Q: What does r2SCAN meta-GGA give for Ag₂Au₃La₂ (Cmcm)?
A: The DOS at EF with SOC is 0.53 per eV per atom.

Q: What does r2SCAN meta-GGA give for AlC₂TiW₂ (P6₃/mmc)?
A: The DOS at EF with SOC is 0.48 per eV per atom and the cohesive energy Ec including the spin-orbit interaction is 6.86 eV atom⁻¹.

Q: What does r2SCAN meta-GGA give for HfN₂Zr (R-3m)?
A: The DOS at EF with SOC is 0.31 per eV per atom and the cohesive energy Ec including the spin-orbit interaction is 7.21 eV atom⁻¹.

Task: estimate the r2SCAN meta-GGA result for Ni₅Te₄ (I4/m).
Answer: DOS at EF with SOC 0.73 per eV per atom

Task: estimate the r2SCAN meta-GGA result for BaPd₂SrTl₄ (Amm2).
Answer: DOS at EF with SOC 0.45 per eV per atom

Q: What does r²SCAN+rVV10 give for Au₂BaSb₂Y (P-3m1)?
A: The DOS at EF with SOC is 0.47 per eV per atom.

Task: estimate the r2SCAN meta-GGA result for AuHf4S8 (F-43m).
Answer: DOS at EF with SOC 0.28 per eV per atom

Task: estimate the r2SCAN meta-GGA result for B₄ThW (Cmmm).
Answer: DOS at EF with SOC 0.34 per eV per atom

Task: estimate the r2SCAN meta-GGA result for Bi₂TeZr₆ (Amm2).
Answer: DOS at EF with SOC 0.74 per eV per atom

Task: estimate the r2SCAN meta-GGA result for Ge₃La₂Rh₄Sb (P-4m2).
Answer: DOS at EF with SOC 0.48 per eV per atom

Task: estimate the r2SCAN meta-GGA result for Al₄Pt₂Y (Pnma).
Answer: DOS at EF with SOC 0.37 per eV per atom and cohesive energy Ec including the spin-orbit interaction 5.14 eV atom⁻¹

Task: estimate the r2SCAN meta-GGA result for Pd4CuAu3 (I4/mmm).
Answer: DOS at EF with SOC 0.53 per eV per atom

Task: estimate the r2SCAN meta-GGA result for AuGa₂Mg₈ (C2/m).
Answer: DOS at EF with SOC 0.32 per eV per atom

Q: What does r2SCAN meta-GGA give for CrMo₅Ta₆ (Immm)?
A: The DOS at EF with SOC is 0.55 per eV per atom.

Q: What does r2SCAN meta-GGA give for InMg₂Sn₂ (Cmmm)?
A: The DOS at EF with SOC is 0.39 per eV per atom.

Q: What does r2SCAN meta-GGA give for Sc2NiIr3 (R-3m)?
A: The DOS at EF with SOC is 0.71 per eV per atom and the cohesive energy Ec including the spin-orbit interaction is 6.09 eV atom⁻¹.

Q: What does r2SCAN meta-GGA give for As₂Bi₂HfZr₃ (P3m1)?
A: The DOS at EF with SOC is 0.26 per eV per atom.

Q: What does r2SCAN meta-GGA give for Al₃AmO₇Yb (Cmm2)?
A: The DOS at EF with SOC is 0.93 per eV per atom.

Q: What does r2SCAN meta-GGA give for Mn₃Nb₂Pt₄ (C2/m)?
A: The DOS at EF with SOC is 0.55 per eV per atom and the cohesive energy Ec including the spin-orbit interaction is 5.36 eV atom⁻¹.

Task: estimate the r²SCAN+rVV10 result for Sb₄TeY₅ (I4/m).
Answer: DOS at EF with SOC 0.22 per eV per atom

Q: What does r2SCAN meta-GGA give for BiInO₆Ru (P-31c)?
A: The DOS at EF with SOC is 0.15 per eV per atom.

Task: estimate the r2SCAN meta-GGA result for In₃Ir₂PdY₃ (P-62m).
Answer: DOS at EF with SOC 0.60 per eV per atom

Q: What does r2SCAN meta-GGA give for AuCaSi (P-6m2)?
A: The DOS at EF with SOC is 0.37 per eV per atom.

Task: estimate the r2SCAN meta-GGA result for Au₂In₂Mg (Pmmn).
Answer: DOS at EF with SOC 0.27 per eV per atom

Task: estimate the r²SCAN+U+rVV10 result for BiCrO4 (P2/c).
Answer: DOS at EF with SOC 0.05 per eV per atom

Q: What does r2SCAN meta-GGA give for Sc₅SnZn₂ (I4/mcm)?
A: The DOS at EF with SOC is 0.46 per eV per atom.

Q: What does r2SCAN meta-GGA give for PtRh₅Ti₆ (Immm)?
A: The DOS at EF with SOC is 0.92 per eV per atom and the cohesive energy Ec including the spin-orbit interaction is 5.76 eV atom⁻¹.

Q: What does r2SCAN meta-GGA give for Pt2FeGa (I4/mmm)?
A: The DOS at EF with SOC is 0.36 per eV per atom.

Task: estimate the r2SCAN meta-GGA result for CoIr₂ (C2/m).
Answer: DOS at EF with SOC 0.87 per eV per atom and cohesive energy Ec including the spin-orbit interaction 5.78 eV atom⁻¹

Q: What does r2SCAN meta-GGA give for As₂IrNiSr (I-4m2)?
A: The DOS at EF with SOC is 0.58 per eV per atom.

Q: What does r²SCAN+rVV10 give for Ag₂CoTe₆V₂ (C2/m)?
A: The DOS at EF with SOC is 0.33 per eV per atom.

Task: estimate the r2SCAN meta-GGA result for Ca₃N₆Np₂Pa (C2/m).
Answer: DOS at EF with SOC 0.20 per eV per atom